Simulation summary

DFT-r2SCAN run on BSb2Zr6 (P-62m) finished: resistivity times mean free path along worst axis = 128 ×10⁻¹⁶ Ω m²
DFT-r2SCAN run on Pt6RhRu (C2/m) finished: resistivity times mean free path along worst axis = 7.85 ×10⁻¹⁶ Ω m², spin polarisation of current = 22 %
DFT-r2SCAN run on LaIr3Sn2 (P6/mmm) finished: resistivity times mean free path along worst axis = 44.6 ×10⁻¹⁶ Ω m²
DFT-r2SCAN run on BaPt3Si (P4mm) finished: resistivity times mean free path along worst axis = 36.0 ×10⁻¹⁶ Ω m²
DFT-r2SCAN run on Co4Ti5Zr (P4/mmm) finished: resistivity times mean free path along worst axis = 19.3 ×10⁻¹⁶ Ω m², spin polarisation of current = 39 %
DFT-r2SCAN run on C5N3Ti16 (Cm) finished: resistivity times mean free path along worst axis = 40.7 ×10⁻¹⁶ Ω m²
DFT-r2SCAN run on NiPPd (P4/nmm) finished: resistivity times mean free path along worst axis = 10.7 ×10⁻¹⁶ Ω m²
DFT-r2SCAN run on CoTe4Ti2 (C2/m) finished: resistivity times mean free path along worst axis = 75.4 ×10⁻¹⁶ Ω m², spin polarisation of current = 100 %
DFT-r2SCAN run on hcp Cu finished: resistivity times mean free path along worst axis = 6.67 ×10⁻¹⁶ Ω m²
DFT-r2SCAN run on Ba2GaIn3Zn4 (P-4m2) finished: resistivity times mean free path along worst axis = 21.3 ×10⁻¹⁶ Ω m²
DFT-r2SCAN run on B8Rh18Zn11 (P4/mbm) finished: resistivity times mean free path along worst axis = 62.2 ×10⁻¹⁶ Ω m²
DFT-r2SCAN run on SrFeAgP (P4/nmm) finished: resistivity times mean free path along worst axis = 69.2 ×10⁻¹⁶ Ω m²